DFT results

When chalcopyrite copper indium selenide is calculated with vdW-DF-cx, the cell volume V (16 atoms) is 391.2 Å³.
We ran PET-OMat-S+D3(BJ) (machine-learned potential) on CdZnSSe in P3m1 and found that its unit cell volume is 95.64 Å³ and its number of formula units Z is 1.
We ran r2SCAN+rVV10 on Sn<sub>2</sub>Mo<sub>3</sub>O<sub>8</sub> in R3m and found that its volume of the conventional unit cell (hexagonal axes) is 604.1 Å³ and its number of atoms in the cell is 39.
We ran HSE06 on ThNCl in P4/nmm and found that its unit-cell volume (Z = 2) is 116.2 Å³.
We ran r²SCAN on Rb<sub>2</sub>SiAs<sub>2</sub> in Ibam and found that its volume of the unit cell (Z = 4) is 649.6 Å³.
We ran r2SCAN+rVV10 on PtAu2Bi4 in Cmmm and found that its unit cell volume (Z = 2) is 378.3 Å³.
We ran Stillinger-Weber (force field) on ZnCd2Hg3S3Te3 in Cm and found that its unit-cell volume (24 atoms) is 678.9 Å³.
We ran PBE on Ba<sub>2</sub>SrCaTi<sub>4</sub>O<sub>12</sub> in I4/mmm and found that its unit cell volume is 502.0 Å³ and its number of formula units Z is 2.
We ran optPBE-vdW on Ta<sub>3</sub>Nb<sub>3</sub>As<sub>3</sub>SbP<sub>2</sub> in C2 and found that its volume of the unit cell is 431.3 Å³ and its number of atoms in the cell is 24.
We ran LDA on L10 NiZn and found that its unit-cell volume is 22.02 Å³ and its number of atoms in the cell is 2.
When Ag<sub>5</sub>CuSn<sub>2</sub> in Pm is calculated with PBE, the cell volume is 147.8 Å³ and the number of formula units Z is 1.
When Na<sub>15</sub>Mg<sub>4</sub>Al<sub>7</sub>Sn<sub>4</sub>O<sub>30</sub> in P1 is calculated with r²SCAN, the volume of the conventional unit cell (60 atoms) is 807.6 Å³.
When Ag2HfP2 in C2/m is calculated with PBEsol, the conventional cell volume is 176.5 Å³, the number of formula units Z is 2 and the volume per atom is 17.65 Å³.
When Ni<sub>2</sub>CuAl in Pmm2 is calculated with EAM (force field) (remark: doubtful: it relaxed to a cell whose proportions differ from the given one's by over 8%), the cell volume V is 50.68 Å³ and the number of formula units Z is 1.
We ran PBEsol on Mg<sub>2</sub>Y<sub>2</sub>Pd<sub>8</sub>SnPb<sub>3</sub> in Cm and found that its conventional cell volume (32 atoms) is 586.9 Å³.
When Bi<sub>2</sub>MnSnS<sub>6</sub> in R3 is calculated with r2SCAN+rVV10, the cell volume V (hexagonal axes) is 714.0 Å³ and the number of atoms in the cell is 30.